| compound | symmetry | functional | result |
|---|---|---|---|
| LiNiVO4 | Imma | PBE+U | cell volume V 286.4 Å³; number of atoms in the cell 28 |
| ZrNb4VN6 | R3 | r2SCAN | cell volume V (hexagonal axes, Z = 3) 379.7 Å³ |
| NaLiSc2Hf4O12 | Pm | r2SCAN | volume of the conventional unit cell 233.0 Å³; number of atoms in the cell 20 |
| Ga3Al3Sb3Bi2As | Cm | PET-MAD-S 1.6 (machine-learned potential) | cell volume 694.3 Å³; number of formula units Z 2 |
| CuInSn2SiN4 | Pc | r2SCAN+rVV10 | volume of the conventional unit cell (Z = 2) 270.9 Å³ |
| Hf2Mo | Cmcm | r2SCAN | cell volume (12 atoms) 236.2 Å³; volume per atom 19.68 Å³ |
| ScMgPd6 | P4/mmm | r2SCAN | cell volume (Z = 1) 123.7 Å³; volume per atom 15.46 Å³ |
| V6RuPd | Pm-3 | r2SCAN | volume of the conventional unit cell (Z = 1) 107.8 Å³; volume per atom 13.48 Å³ |
| CoPd3 | Pm-3m | r2SCAN | volume of the conventional unit cell (4 atoms) 56.96 Å³ |
| PtPd | P-6m2 | TPSS | unit cell volume (Z = 1) 30.31 Å³; volume per atom 15.16 Å³ |
| Ti2Te | P6_3/mmc | BEEF-vdW | volume of the unit cell 121.5 Å³; number of formula units Z 2 |
| WO2 | Pmna | r2SCAN+U | cell volume V 147.8 Å³; number of atoms in the cell 12 |